DFT results

At the r2SCAN level, IrNi2Zr (P4/mmm) shows a largest atomic moment of 0.25 μB, a magnetisation of 0.09 T, a size of the spin polarisation at Fermi level of 56 % and a lead of parallel spins over the best other order of 4.4 meV per magnetic atom.
At the r2SCAN+U level, Ca2Cl6Mo (Imma) shows a density of 2.74 g/cm³ and an energy above competing phases of 132 meV/atom.
At the evGW0 from PBE level, Ca2Cl3NNa2 (R-3m) shows a least direct gap by evGW0 of 4.14 eV.
According to PBE, CaMnTe2 (C2/m) (uniaxial [010] strain of -2.25%) has a largest spin moment on one atom of 4.247 μB, an energy relative to the unstrained cell of 2.830 meV/atom and a uniaxial stress, positive in tension of -1.402 GPa.
According to HSE06, LiSrAs (Pnma) has a calculated least direct gap of 1.71 eV, a density of 4.06 g/cm³ and an energy above competing phases of -62 meV/atom.
At the r2SCAN level, Ta2VW6As (P4/nmm) shows a density of 16.39 g/cm³, a cohesive energy of 7.29 eV/atom and a states at Fermi level of 0.34 per eV per atom.
At the r2SCAN level, Ag2F8SrZr (I422) shows a density of 5.11 g/cm³ and a cohesive energy of 4.82 eV/atom.
At the r2SCAN level, CsCl-type HgHo (remark: 4f moments left out) shows a net moment of 0.00 μB per atom.
According to HSE06, TaVO5 (Cmcm) has a calculated least direct gap of 3.74 eV.
According to PBEsol, chalcopyrite silver indium ditelluride has a bulk modulus of 45 GPa. In the lab, AgInTe2 (I-42d) shows a bulk modulus of 29.6 GPa (chalcopyrite).
According to CHGNet 0.3.0+D3(BJ) (machine-learned potential), a sheet of arsenic(III) telluride (As2Te3) (C2/m) (1-layer slab) has a cleavage energy of 0.54 J/m².
At the r2SCAN+rVV10 level, thallium hexafluorogermanate (Tl2GeF6) (Fm-3m) shows a volume of 16.5 Å³ per atom.